Calculated properties

Formula  Symmetry  Case  Functional  Result
HfPdAu2  No. 31  element: Au  PBEsol, harmonic  ratio of upper to lower edge frequency of the lowest phonon band gap (PBEsol, 1 if no gap) 1; phonon zero-point energy (ZPE) with the PBEsol functional 21.4 meV per atom; vibrational entropy at 298 K (PBEsol) 165.2 J/(mol K); PBEsol gold phonon band center 105 cm-1; average force constant of the Au atoms from DFT-PBEsol 142 N/m; Au RMS thermal displacement per Cartesian direction at 0 K from PBEsol 0.0303 Å
Ba2ZrTiO6  Fm-3m  -  a learned potential, harmonic, at constant volume, on a structure that the potential relaxed and DFT didn't  harmonic phonon heat capacity at 298 K calculated with a machine-learned potential 204 J/(mol K)